Simulation summary

BaNpO4 (space group Pbcm) by HSE06 => calculated E_g (direct) 3.79 eV, calculated band gap with SOC 3.41 eV
CaPd3B (space group P4mm) by r2SCAN+rVV10 => atomic volume 15 A^3/atom
V3B2 (space group P4/mbm), -1.6% biaxial strain in the (001) plane by SCAN => DOS within ~0.2 eV of E_F 0.307 states/eV per atom
Pt2Co5Cu (space group #65) by r²SCAN => total magnetic moment per atom 1.3 Bohr magnetons per atom
Sr2LuNbO6 (space group P21/c), neutral Lu vacancy, 40-atom cell by r2SCAN+D3(BJ)-ATM => calculated widest band gap in the vicinity of the Fermi level 2.889 eV, calculated energy gap between occupied and unoccupied states 0.000 eV
La2Zr2O5S2 (space group #139) by r²SCAN => distance to the convex hull 0.0 meV/atom, atomization energy per atom 6.99 eV per atom, volumetric mass density 5.07 g/cm3
AgIn2NiBiSb (space group #5), P = 4 GPa by GAM => atomic volume 22 A^3/atom
beta-HfNI by r2SCAN+rVV10 => phonon cutoff frequency 673 cm^-1, zone-center wavenumber ν_LO of the highest longitudinal mode 664 cm^-1, ⟨ω_ph⟩ 263 cm^-1, Θ_D from the first moment of the phonon DOS 504 K, maximum phonon gap 154 cm^-1, ZPE 48.9 meV/atom
V3Fe5 (space group #229) by r²SCAN => total magnetic moment per atom 0.8 Bohr magnetons per atom
Zr5Te (space group C2/m) by r²SCAN => unscreened free-electron (Drude) plasma energy 3.40 eV, minimum unscreened ħω_p over polarizations 3.00 eV, lowest plasmon energy 17.46 eV, plasmonic quality factor −ε_1/ε_2 at 633 nm 0.16, solar absorptivity of the opaque material 40 %, visible light transmission (VLT) through a 10 nm film 22 %
Hf2AuNiCu2In2 (space group #115) by SevenNet-l3i5 (machine-learned potential) => minimum optical phonon frequency ω_min at the Γ point (imaginary modes negative) 35.61 cm^-1
Y3In3HfSe8 (space group #166) by HSE06 + spin-orbit coupling => undoped Seebeck coefficient α at 300 K (scattering rate ∝ DOS) 939 uV/K, undoped Seebeck coefficient α at 600 K (scattering rate ∝ DOS) 499 uV/K, undoped Seebeck coefficient α at 900 K (scattering rate ∝ DOS) 349 uV/K
double perovskite La2ZnIrO6 by r2SCAN with the gap of HSE06, with independent particles => film extinction coefficient at 193 nm 0.98, film refractive index at 193 nm 2.69, film thickness required to reach an optical density of 3 at 193 nm 104 nm
WC-type ZrS by r²SCAN => main component V_zz of the EFG tensor at Zr 1.56 ×10²¹ V/m², quadrupole asymmetry parameter for zirconium 0.00, magnitude of e²qQ/h at the Zr site 6.64 MHz, highest NQR transition frequency for Zr 1.99 MHz, main component V_zz of the EFG tensor at S 0.96 ×10²¹ V/m², quadrupole asymmetry parameter for sulfur 0.00
ZrNi4Zn (space group #216) by r²SCAN => mean CLTE (1000 K) 11.6 10⁻⁶/K, mean CLTE (1300 K) 11.7 10⁻⁶/K
vertical Bi2Te2Se/PtSSe heterostructure of monolayers by HSE06 with r2SCAN's spin-orbit shift => calculated bandgap of PtSSe 2.11 eV